Simulation summary

1. NbVRh (Imma): r²SCAN niobium 4d occupation number per atom 4.2, E_F-referenced center of mass of the occupied Nb 4d partial DOS -2.11 eV, vanadium 3d occupation number per atom 3.9, E_F-referenced center of mass of the occupied V 3d partial DOS -1.97 eV, rhodium 4d occupation number per atom 8.2, E_F-referenced center of mass of the occupied Rh 4d partial DOS -3.62 eV
2. AcPaNi2Si2 (P-3m1): r²SCAN actinium 6d occupation number per atom 2.2, E_F-referenced center of mass of the occupied Ac 6d partial DOS -2.71 eV, actinium 5f occupation number per atom 0.4, E_F-referenced center of mass of the occupied Ac 5f partial DOS -2.54 eV, protactinium 6d occupation number per atom 3.3, E_F-referenced center of mass of the occupied Pa 6d partial DOS -3.12 eV
3. BaCaOsO6 (P312): r²SCAN barium 5p occupation number per atom 5.9, VBM-referenced center of mass of the occupied Ba 5p partial DOS -10.32 eV, osmium 5d occupation number per atom 4.6, VBM-referenced center of mass of the occupied Os 5d partial DOS -5.34 eV, oxygen 2p occupation number per atom 4.9, VBM-referenced center of mass of the occupied O 2p partial DOS -1.89 eV
4. Ba5Ga5Sn (P-6m2): r²SCAN barium 5p occupation number per atom 6.0, E_F-referenced center of mass of the occupied Ba 5p partial DOS -14.25 eV, gallium 4s occupation number per atom 1.2, E_F-referenced center of mass of the occupied Ga 4s partial DOS -5.98 eV, gallium 4p occupation number per atom 2.6, E_F-referenced center of mass of the occupied Ga 4p partial DOS -2.46 eV
5. Rb3Ce2NpS6 (C2/m): r2SCAN+rVV10 rubidium 4p occupation number per atom 6.0, VBM-referenced center of mass of the occupied Rb 4p partial DOS -11.91 eV, cerium 5d occupation number per atom 1.7, cerium 4f occupation number per atom 1.2, VBM-referenced center of mass of the occupied Ce 4f partial DOS -0.31 eV, neptunium 6d occupation number per atom 1.9
6. Y3AgAu2In3 (P-62m): r²SCAN indium 5s occupation number per atom 1.2, E_F-referenced center of mass of the occupied In 5s partial DOS -6.03 eV, indium 5p occupation number per atom 2.5, E_F-referenced center of mass of the occupied In 5p partial DOS -2.68 eV